First-principles data

Calculations on tetragonal ordered Ba0.8Ca0.2Te [I4/mmm, no. 139] with HSE06 yield a lowest zone-centre optic mode frequency (negative when imaginary) of 26.73 cm-1.
Calculations on tetragonal ordered Ge0.125Si0.875 [P-4m2, no. 115] (+1.5% biaxial strain in the (001) plane) with PBEsol yield a lowest zone-centre optic mode frequency (negative when imaginary) of 102.6 cm-1, a Tr(κL)/3 at 300 K of 53.73 W/m-K, a κL (⊥ c, 300 K) of 61.00 W/m-K, a phonon thermal conductivity along the c-axis at 300 K of 39.19 W/m-K and an average κL at 300 K (isotopically pure) of 58.42 W/m-K.
With PBEsol, we obtain for rhombohedral ordered In0.5Al0.5Bi [R3m, no. 160] a lowest zone-centre optic mode frequency (negative when imaginary) of 20.40 cm-1.
Calculations on orthorhombic Ga4NP2As [Pmm2, no. 25] with PBEsol yield a lowest zone-centre optic mode frequency (negative when imaginary) of 71.01 cm-1.
With PET-MAD-S 1.6 (machine-learned potential), we obtain for tetragonal RbNaMg2P2 [P4mm, no. 99] a lowest zone-centre optic mode frequency (negative when imaginary) of 84.37 cm-1.
With r2SCAN, we obtain for cubic NbNi2 [Fd-3m, no. 227] a lowest zone-centre optic mode frequency (negative when imaginary) of 90.60 cm-1.
Calculations on cubic MgZnGe [F-43m, no. 216] with r2SCAN yield a lowest zone-centre optic mode frequency (negative when imaginary) of 175.9 cm-1 and a mean free path of electrons at 300 K of 16.03 nm.
Calculations on orthorhombic TaNb2Co2Mo [Cmmm, no. 65] (on the lattice of TaNb2W2Mo) with MACE-MPA-0 (machine-learned potential) yield a lowest zone-centre optic mode frequency (negative when imaginary) of 44.48 cm-1.
With PET-OMat-S (machine-learned potential), we obtain for Heusler MnCo2Si [Fm-3m, no. 225] (-1% biaxial strain in the (001) plane) a lowest zone-centre optic mode frequency (negative when imaginary) of 235.2 cm-1.
Calculations on trigonal ordered Ga0.25Al0.75N [P3m1, no. 156] (+2.4% uniaxial strain along [0001]) with PBEsol yield a lowest zone-centre optic mode frequency (negative when imaginary) of 127.8 cm-1, a Tr(κL)/3 at 300 K of 135.8 W/m-K, a κL (⊥ c, 300 K) of 166.7 W/m-K, a phonon thermal conductivity along the c-axis at 300 K of 74.21 W/m-K and an average κL at 300 K (isotopically pure) of 140.5 W/m-K.
Calculations on tetragonal SrAuCuSi2 [I-4m2, no. 119] (+1.6% uniaxial strain along [001], other dimensions held) with PBEsol yield a lowest zone-centre optic mode frequency (negative when imaginary) of 73.74 cm-1.
With PET-MAD-S 1.6+D3(BJ) (machine-learned potential), we obtain for Ga4Te2SeS [R3m] a lowest zone-centre optic mode frequency (negative when imaginary) of 20.35 cm-1.
With r2SCAN, we obtain for rhombohedral NaSr2RbCl6 [R3, no. 146] a lowest zone-centre optic mode frequency (negative when imaginary) of 53.70 cm-1, a one-third of the trace of the high-frequency dielectric tensor of 2.394, a n∞ (orientational average) of 1.547 and a double refraction (ne − no) of -0.004.
Calculations on cubic TaCr2Mn [F-43m, no. 216] (-1.2% biaxial strain in the (111) plane) with HSE06 yield a lowest zone-centre optic mode frequency (negative when imaginary) of 215.4 cm-1.
With HSE06, we obtain for tetragonal RuIr2Cu [P4/mmm, no. 123] a lowest zone-centre optic mode frequency (negative when imaginary) of 116.5 cm-1.
Calculations on tetragonal K2NaZnF6 [I4/m, no. 87] with PBEsol yield a lowest zone-centre optic mode frequency (negative when imaginary) of 21.86 cm-1.